First-principles data

monoclinic MnF<sub>3</sub> (space group #15) by r2SCAN+U -> ρ 3.67 g/cm^3, signed distance to the hull of all other phases (positive above) -82 meV/atom [measured: density = 3.701 g/cm³ (monoclinic, VF3 type, powder, 291 K, X-ray diffraction)]
orthorhombic CH<sub>4</sub>P<sub>2</sub>Te (space group #18), at 0.5 GPa by r2SCAN+D3(BJ) -> ρ 2.603 g/cm^3, mean nearest-neighbour distance 1.537 angstrom, average distance from the P site to its 2 nearest neighbors 1.419 angstrom
trigonal Zr<sub>3</sub>Hf<sub>2</sub>N<sub>4</sub> (space group #164) by r²SCAN -> ρ 9.57 g/cm^3
Ta7B4C4 (space group Immm) by r²SCAN -> ρ 13.96 g/cm^3, signed distance to the hull of all other phases (positive above) -16 meV/atom, cohesive energy 8.16 eV/atom, density of states at the Fermi level 0.17 per eV per atom
UCoC2 (space group P4/nmm) by r²SCAN -> ρ 12.07 g/cm^3, signed distance to the hull of all other phases (positive above) 29 meV/atom, cohesive energy 6.52 eV/atom, density of states at the Fermi level 0.58 per eV per atom
non-crystalline Ti<sub>0.43</sub>Ta<sub>0.38</sub>La<sub>0.19</sub>O<sub>2.095</sub> by r2SCAN+rVV10 (remark: a learned potential made the glass) -> mass density 6.119 g/cm^3, Young's modulus 98.5 GPa, mean number of nearest neighbours around a cation 6.01, avg. bond length 2.086 angstrom, formation energy -3.30 eV/atom
cubic FeSe<sub>2</sub> (space group #205) by LDA -> ρ 7.91 g/cm^3, signed distance to the hull of all other phases (positive above) 18 meV/atom, density of states at the Fermi level 0.07 per eV per atom [measured: density = 7.34 g/cm³ (dzharkenite, pyrite type, from X-ray cell)]
Y5Zr3N8 (space group R-3m) by r²SCAN -> ρ 6.39 g/cm^3, signed distance to the hull of all other phases (positive above) 4 meV/atom, cohesive energy 6.72 eV/atom, density of states at the Fermi level 0.21 per eV per atom
Sc4O4S3 (space group Amm2) by r2SCAN+rVV10 -> ρ 3.67 g/cm^3, signed distance to the hull of all other phases (positive above) 48 meV/atom, cohesive energy 6.43 eV/atom
monoclinic W<sub>2</sub>Cr<sub>2</sub>O<sub>9</sub> (space group #14) by r²SCAN -> ρ 6.92 g/cm^3, cohesive energy 5.94 eV/atom
rhombohedral Be<sub>7</sub>Pd<sub>4</sub>Si (space group #166) by r²SCAN -> ρ 6.90 g/cm^3, cohesive energy 4.38 eV/atom, density of states at the Fermi level 0.245 per eV per atom
rhombohedral W<sub>3</sub>RhYO<sub>12</sub> (space group #148) by r²SCAN -> ρ 4.69 g/cm^3, signed distance to the hull of all other phases (positive above) 48 meV/atom, cohesive energy 6.31 eV/atom